Crystal	Space group	Theory	Result
Hf2Fe2Ir2ZnAl	P-4m2	r2SCAN+SOC	Fe orbital moment for magnetization along the c axis 0.060 μB; orbital magnetic moment of iron with spins along the a axis 0.055 μB; orbital magnetic moment of iridium with spins along the a axis 0.008 μB
vanadium phosphide (VP2)	I4/mcm	r2SCAN+SOC	V orbital moment for magnetization along the c axis -0.011 μB; orbital magnetic moment of vanadium with spins along the a axis -0.011 μB
Cr(BF4)2	C2/m	r2SCAN+SOC	orbital moment μL of Cr for b-axis magnetisation -0.036 μB; Cr orbital magnetic moment (spin quantization axis along [2 0 −3]) -0.025 μB
intermetallic MnIrPtGa	I-4m2	r2SCAN+SOC	Mn orbital moment for magnetization along the c axis 0.053 μB
intermetallic MnPd2Sn4	R-3m	r2SCAN+SOC	Pd orbital moment for magnetization along the c axis 0.004 μB; orbital magnetic moment of palladium with spins along the a axis 0.006 μB
intermetallic Y3Co2Ni7	R-3m	r2SCAN+SOC	Co orbital moment for magnetization along the c axis 0.138 μB; orbital magnetic moment of cobalt with spins along the a axis 0.076 μB
CrAlB4	Immm	r2SCAN+SOC	orbital magnetic moment of chromium with spins along the a axis -0.017 μB
barium copper fluoride (Ba2Cu2F7)	P-1	r2SCAN+SOC	mL(Cu) with the spin axis along [1 −0.14 0.65] 0.025 μB; mL(Cu) with the spin axis along [−0.10 1 −0.21] 0.025 μB
ordered V3Ge0.5Si0.5	Pm-3	r2SCAN+SOC	orbital magnetic moment of vanadium with spins along the a axis -0.003 μB
calcium iron cobalt arsenide (CaFeCoAs2)	I-4m2	r2SCAN+SOC	Co orbital magnetic moment (spin quantization axis along [1 −1 0]) 0.086 μB; Co orbital moment for magnetization along the c axis 0.067 μB
Ti3Mn3SiAs2	P-62m	r2SCAN+SOC	orbital magnetic moment of titanium with spins along the a axis -0.011 μB
intermetallic CrAg7	Fm-3m	r2SCAN+SOC	orbital magnetic moment of chromium with spins along the a axis -0.025 μB
intermetallic Fe2RhCu	P4/mmm	r2SCAN+SOC	orbital magnetic moment of copper with spins along the a axis 0.009 μB
titanium cobalt ruthenium germanide (TiCoRuGe)	F-43m	r2SCAN+SOC	Ru orbital moment for magnetization along the c axis 0.003 μB; orbital magnetic moment of ruthenium with spins along the a axis 0.003 μB
intermetallic Sc3Fe7Al2	R-3m	r2SCAN+SOC	Al orbital moment for magnetization along the c axis 0.001 μB
cobalt copper germanide (Co2CuGe)	I4/mmm	r2SCAN+SOC	Co orbital moment for magnetization along the c axis 0.071 μB; orbital magnetic moment of cobalt with spins along the a axis 0.050 μB